First-principles data

[DFT (r2SCAN)] Ti2Co2Pt (space group Cmcm): unit cell volume = 271.4 Å³, number of atoms in the cell = 20
[DFT (r2SCAN)] RuCuTi2 (space group No. 225): unit cell volume (Z = 4) = 230.7 Å³, volume per atom = 14.42 Å³
[DFT (LDA)] Li3Sb (space group Fm-3m): unit cell volume = 261.7 Å³, number of formula units Z = 4
[DFT (r2SCAN)] Ga2NP (space group P3m1): unit cell volume = 62.40 Å³, number of atoms in the cell = 4
[PET-OMat-S (machine-learned potential)] K5Cl4Br (space group No. 166): unit cell volume (hexagonal axes) = 1006 Å³, number of formula units Z = 3, volume per atom = 33.53 Å³
[DFT (r2SCAN)] Re6SiB2 (space group No. 60): unit cell volume = 439.2 Å³, number of formula units Z = 4, volume per atom = 12.20 Å³
[r2SCAN+rVV10] In2TeSe2 (space group No. 109): unit cell volume (20 atoms) = 678.0 Å³
[DFT (r2SCAN)] NbAl3CN3 (space group No. 156): unit cell volume = 75.45 Å³, number of formula units Z = 1
[SevenNet-0 (machine-learned potential)] wurtzite indium(III) arsenide (space group No. 186): unit cell volume (Z = 2) = 118.5 Å³, volume per atom = 29.63 Å³
[r2SCAN+U] Cu3Co3Te2O12 (space group No. 148): unit cell volume (hexagonal axes, 120 atoms) = 1322 Å³
[DFT-PBE] PtSi (space group P213): unit cell volume (8 atoms) = 121.8 Å³
[DFT-PBE] NaSrLuCl6 (space group P-31c): unit cell volume (18 atoms) = 528.8 Å³
[DFT-PBE] elpasolite Rb2NaCrF6: unit cell volume (40 atoms) = 629.2 Å³
[DFT (r2SCAN)] Cr2TiCN2 (space group No. 164): unit cell volume (6 atoms) = 55.50 Å³, volume per atom = 9.250 Å³
[DFT (LDA)] ordered Si0.5Ge0.25Sn0.25 (space group No. 42): unit cell volume (16 atoms) = 396.3 Å³
[r2SCAN+rVV10] CsCe2S6 (space group No. 71): unit cell volume = 515.0 Å³, number of atoms in the cell = 18
[rev-vdW-DF2] Nb6Si3S3Te2Se (space group P31m): unit cell volume = 306.7 Å³, number of formula units Z = 1, volume per atom = 20.44 Å³
[PBEsol+U] La2VAsO8 (space group No. 119): unit cell volume = 363.0 Å³, number of atoms in the cell = 24
[DFT-PBE] NpRh2Si2 (space group No. 139): unit cell volume (Z = 2) = 165.3 Å³, volume per atom = 16.53 Å³
[hybrid DFT (HSE06)] Ca2V2O7 (space group C2/m): unit cell volume = 325.2 Å³, number of formula units Z = 2, volume per atom = 14.78 Å³
[DFT-PBEsol] Sc2Ti2O7 (space group No. 227): unit cell volume = 932.5 Å³, number of atoms in the cell = 88, volume per atom = 10.60 Å³
[hybrid DFT (HSE06)] Ta3Zr2CN4 (space group P3m1): unit cell volume (Z = 1) = 113.6 Å³, volume per atom = 11.36 Å³
[hybrid DFT (HSE06)] kyanite (Al2SiO5) (space group P-1): unit cell volume (Z = 4) = 293.5 Å³
[DFT (r2SCAN)] K2LiGaAs2 (space group No. 64): unit cell volume = 1188 Å³, number of atoms in the cell = 48
[MACE-MPA-0 (machine-learned potential)] NiAu5In4 (space group No. 12): unit cell volume (Z = 2) = 425.0 Å³
[SevenNet-l3i5 (machine-learned potential)] monoclinic CaGe2O5: unit cell volume = 379.8 Å³, number of formula units Z = 4, volume per atom = 11.87 Å³
[DFT (r2SCAN)] TaMn7Ni8As8 (space group No. 216): unit cell volume (Z = 4) = 1435 Å³
[PET-OMat-S (machine-learned potential)] Ag2MnF6 (space group No. 12): unit cell volume = 259.9 Å³, number of formula units Z = 2, volume per atom = 14.44 Å³
[DFT-PBE] Ag3S8 (space group No. 148): unit cell volume (hexagonal axes) = 703.9 Å³, number of formula units Z = 3, volume per atom = 21.33 Å³
[PET-MAD-S 1.6 (machine-learned potential)] SnSiGe2 (space group No. 122): unit cell volume = 395.7 Å³, number of formula units Z = 4
[DFT (r2SCAN)] LaIrSb (space group P-62m): unit cell volume (Z = 3) = 208.7 Å³, volume per atom = 23.19 Å³
[DFT (r2SCAN)] CaIrCoSi2 (space group No. 5): unit cell volume (30 atoms) = 474.6 Å³, volume per atom = 15.82 Å³